Calculated properties

When tetragonal Ba2MgSi2O7 is calculated with DFT-r2SCAN, the highest polar longitudinal optical phonon frequency is 1054 cm-1.
We ran r²SCAN+U and HSE06 on Ba3Mn2TiO9 in P63/mmc and found that its highest polar longitudinal optical phonon frequency is 706 cm-1.
When orthorhombic ZnPd3O6 in Cmmm is calculated with DFT-r2SCAN, the highest polar longitudinal optical phonon frequency is 734 cm-1.
When monoclinic Na2CrH2F8 in C2/m is calculated with r²SCAN+U and HSE06, the highest polar longitudinal optical phonon frequency is 3310 cm-1.
When orthorhombic Ba2ZnF6 in Cmce is calculated with DFT-r2SCAN, the highest polar longitudinal optical phonon frequency is 506 cm-1.
We ran r²SCAN and r²SCAN+rVV10 on orthorhombic Ca(NH3)2(BH4)2 in Pbcn and found that its highest polar longitudinal optical phonon frequency is 3542 cm-1.
When cubic Al8SbAs7 in F-43m is calculated with DFT-r2SCAN, the highest polar longitudinal optical phonon frequency is 389 cm-1.
We ran DFT-r2SCAN on cubic Y3ScO6 in Ia-3 and found that its highest polar longitudinal optical phonon frequency is 634 cm-1.
We ran r²SCAN and r²SCAN+rVV10 on orthorhombic Ca3GeSe4 in Pmm2 and found that its highest polar longitudinal optical phonon frequency is 256 cm-1.
We ran r²SCAN+U and HSE06 on monoclinic MgCoO2 in P21/m and found that its highest polar longitudinal optical phonon frequency is 671 cm-1.
When pre-perovskite PbTiO3 in I4/m is calculated with DFT-r2SCAN, the highest polar longitudinal optical phonon frequency is 819 cm-1.
When Zn4Te3Se in P-43m is calculated with r²SCAN and r²SCAN+rVV10, the highest polar longitudinal optical phonon frequency is 218 cm-1.
When tetragonal ZnGaAlSe4 in I-4 is calculated with DFT-r2SCAN, the highest polar longitudinal optical phonon frequency is 386 cm-1.
We ran DFT-r2SCAN on hexagonal Ba3MgSb2O9 in P63/mmc and found that its highest polar longitudinal optical phonon frequency is 747 cm-1.
When AgPdF4 in C2/m is calculated with r²SCAN and HSE06, the highest polar longitudinal optical phonon frequency is 593 cm-1.
We ran r²SCAN and r²SCAN+rVV10 on vacancy-ordered double perovskite Rb2ZrCl6 and found that its highest polar longitudinal optical phonon frequency is 355 cm-1.